First-principles data

crystal; space group; method; result
orthorhombic Dy2NiSi2; Immm, No. 71; r²SCAN; cell volume (10 atoms) 188.0 Å³
orthorhombic AgGe2P3; Imm2, No. 44; LDA; cell volume (12 atoms) 241.2 Å³
tetragonal MgNb2Rh3; P4/mmm, No. 123; PBEsol; cell volume (Z = 1) 91.06 Å³
YAg3Se3; P1; r2SCAN+rVV10; cell volume (14 atoms) 320.2 Å³